DFT results

Formula  Symmetry  Case  Functional  Wire-grid ER (193 nm) [dB]  Optical transmittance of the wire grid at a wavelength of 193 nm [%]
monoclinic Ga2Pd7O10  P2/m, #10  gap: HSE06, wavelength: 193, period: 100, width: 30, height: 150  Meep, on r2SCAN  33.2  27